Calculated properties

Pt8Cu7In3 (space group Cmmm), (331) surface / r²SCAN (remark: on (331), next to Cu and Pt) / E_ads(dissociated H₂, adjacent fragments, r2SCAN): -0.91 eV
V₄Cr (space group #166) / r²SCAN / occupation n_3d per V atom: 4.0 / occupied V 3d band centre relative to EF: -1.52 eV / occupation n_3d per Cr atom: 5.3 / occupied Cr 3d band centre relative to EF: -1.54 eV
BiPuCl₆ (space group #148) / r²SCAN+rVV10 / cell volume per atom: 29.0 Å^3/atom
PbFCl-type neodymium oxychloride, evaluated at temperature T = 600 K / r²SCAN / κL along a: 3.8 W/m·K / lattice thermal conductivity along the b axis: 3.8 W/m·K / κL along c: 1.1 W/m·K
half-Heusler TaRuSb / r²SCAN / frequency of the highest polar LO mode: 292 cm-1
VRuAgAu (space group Pmmm) / PBEsol+DMFT / largest long-lived d-shell local moment in the paramagnetic state: 1.189 μ_B / instantaneous d-shell moment (maximum over sites): 2.214 μ_B / mass enhancement m*/m: 2.054
lanthanum scandate gate dielectric on 4H-SiC / r²SCAN (remark: a learned potential made the glass) / volumetric mass density of the gate dielectric: 5.050 g/cm³ / high-frequency dielectric constant of the insulator: 4.164
RhPd14Zn (space group Amm2) / r²SCAN / PDOS(EF) of rhodium 4d orbitals per eV per atom of Rh: 1.39 / PDOS(EF) of palladium 4d orbitals per eV per atom of Pd: 1.04 / PDOS(EF) of zinc 3d orbitals per eV per atom of Zn: 0.008